Simulation summary

Formula & Space group & Case & Theory & Remark & Result \\
\hline
Sr3AlO4F & I4/mcm, No. 140 & - & HSE06 & - & theoretical E_gap 5.92 eV \\
P213 RhSi(100) on Im-3m Cr(100) & - & - & r2SCAN+rVV10 & - & ideal work of separation 2.66 J/m²; minimum distance across the interface d_min 2.48 angstrom; work function difference (RhSi minus Cr) 0.79 eV \\
PbTe2 & Pa-3, No. 205 & - & HSE06 & - & theoretical E_gap 0.65 eV \\
Ca6W2N6O & R-3 & at 3 GPa & PBEsol & - & CBM effective mass 1.39 mₑ \\
LiLa2AuO2TeS & Pm & 2 + 2 superlattice & LDA & - & orientationally averaged effective hole mass (harmonic average) 0.455 mₑ \\
Rb4Ag2SbP & Amm2, No. 38 & - & r2SCAN+rVV10 & - & theoretical SOC-corrected minimum direct gap 1.44 eV \\
CdHg4S4Se & R3m, No. 160 & - & PET-MAD-S 1.6 (machine-learned potential) & - & enthalpy of formation -0.34 eV per atom \\
Nb3Mo7 & C2/m, No. 12 & - & PBEsol & - & volume per atom 15.9 Å3/atom \\
Ca2LaMoO6 & P-1, No. 2 & - & r2SCAN+U & - & average Bader volume of Ca 12.5 Å3; average Bader volume of La 20.0 Å3; average Bader volume of Mo 9.5 Å3; average Bader volume of O 16.0 Å3 \\
rutile-type VF2 & - & - & r2SCAN+U shifted to the HSE06 gap & - & long-wavelength index of refraction 1.56; electronic part of the relative permittivity (ε_el) 2.42; optical constant n at 589 nm 1.57; birefringence in the long-wavelength limit 0.014; birefringence Δn at 589 nm 0.014; Abbe number V_d 53 \\
amorphous Si3N4 & - & Ag interstitial defect & HSE06 & this method missed its lab check in oxides; a learned potential made the glass; only 3 of 6 sites gave a value & trap level σ over sites (vertical transition +2 → +1, energies from E_v) 0.18 eV; trap level σ over sites (vertical transition -1 → 0, energies from E_v) 0.43 eV \\
angelellite (Fe4O3(AsO4)2) & P-1, No. 2 & - & r2SCAN+U & - & phonon free energy F_ph(50 K) 73 meV per atom; phonon free energy F_ph(100 K) 72 meV per atom; phonon free energy F_ph(200 K) 64 meV per atom; phonon free energy F_ph(298 K) 50 meV per atom; phonon free energy F_ph(600 K) -30 meV per atom; phonon free energy F_ph(1000 K) -190 meV per atom \\